Calculated properties

Er-Ti-Fe-In compound Er2Ti6Fe7In15 [No. 5] by PBE → cell volume V 1136 Å³, number of formula units Z 2
Co-Ni-Cu compound CoNi3Cu4 [No. 35] by BEEF-vdW → volume of the unit cell 185.9 Å³, number of atoms in the cell 16
Ta5MoC3N3 [No. 156] by PET-OMat-S (machine-learned potential) → cell volume (12 atoms) 129.8 Å³
K6CdO4 (potassium cadmium oxide) [No. 186] by r2SCAN → volume of the conventional unit cell (22 atoms) 429.7 Å³, volume per atom 19.53 Å³